First-principles data

r²SCAN+U run on RhCoNiO4 [P4122, tetragonal] (remark: without LO-TO splitting) finished: highest Γ-point phonon frequency = 598 1/cm